Crystal; Space group; Functional; Remark; Result
Co2MgO3; C2/m; PET-OMat-S (machine-learned potential); -; "cell volume V 234.7 Å³; number of atoms in the cell 24; volume per atom 9.779 Å³"
Ga3Zr2; Fdd2; r²SCAN+rVV10; -; unit cell volume (Z = 8) 711.2 Å³
fingerite (V6Cu11O26); -; r²SCAN+U; -; volume of the unit cell (Z = 1) 493.2 Å³
AlGaBAs3; P3m1; DFT-PBEsol; -; "volume of the unit cell 118.2 Å³; number of formula units Z 1"
SrAuIn2; Cmcm; DFT-r2SCAN; -; "unit cell volume 408.6 Å³; number of formula units Z 4"
SnIn3Sr2; Cm; r²SCAN+SOC; -; "cell volume V 362.6 Å³; number of atoms in the cell 12; volume per atom 30.22 Å³"
Ag7ZnMnIn7Te12Se4; P1; r²SCAN+rVV10; -; "conventional cell volume 1004 Å³; number of atoms in the cell 32"
Co2NiSi6; I4/mmm; MACE-MPA-0 (machine-learned potential); -; "volume of the unit cell 235.5 Å³; number of formula units Z 2"
Pb2Sn2Ni; Immm; SOGGA11; -; "unit cell volume (Z = 2) 263.3 Å³; volume per atom 26.33 Å³"
SnMg4O5; I4/mmm; DFT-PBEsol; -; conventional cell volume (20 atoms) 223.8 Å³
HgCd3S2Se2; R3m; PET-MAD-S 1.6+D3(BJ) (machine-learned potential); -; "unit cell volume (hexagonal axes) 643.5 Å³; number of formula units Z 3"
VO(AsO4); P4/n; DFT-r2SCAN; -; "cell volume (14 atoms) 167.3 Å³; volume per atom 11.95 Å³"
Sr2LiAuIn4; Amm2; DFT-r2SCAN; -; "unit cell volume 415.4 Å³; number of atoms in the cell 16"
L12 In3Y; -; DFT-PBEsol; -; "unit cell volume 95.54 Å³; number of formula units Z 1"
Pd3Ru3Ta2; Pmmm; DFT-r2SCAN; -; volume of the unit cell (Z = 1) 118.2 Å³
Pt2SSe; P-4m2; PET-OMAD-S (machine-learned potential); -; unit cell volume (4 atoms) 79.05 Å³
NiAs-type CrAs; P63/mmc; PET-OMat-S (machine-learned potential); -; cell volume (Z = 2) 65.90 Å³
PtCd2Na3O6; C2/m; DFT-r2SCAN; -; "volume of the unit cell (Z = 2) 295.4 Å³; volume per atom 12.31 Å³"
RhCo2Fe; Pnma; DFT-HSE06; doubtful: it relaxed to a cell whose proportions differ from the given one's by over 8%; "conventional cell volume 206.3 Å³; number of formula units Z 4; volume per atom 12.90 Å³"
Sr6O5Cl2; R-3m; r²SCAN+rVV10; -; "volume of the conventional unit cell (hexagonal axes) 763.2 Å³; number of formula units Z 3; volume per atom 19.57 Å³"
NbBr3F2; I-4; r²SCAN+rVV10; -; "unit-cell volume 1323 Å³; number of atoms in the cell 48"
Cd2LuYP2O2; P2/m; MACE-MPA-0+D3(BJ) (machine-learned potential); -; "cell volume V (16 atoms) 284.2 Å³; volume per atom 17.76 Å³"
W4SeS7; Cm; GFN1-xTB (tight binding); -; cell volume (24 atoms) 414.3 Å³
NbTa2N3; P-62c; DFT-HSE06; -; "unit-cell volume 135.1 Å³; number of formula units Z 2; volume per atom 11.26 Å³"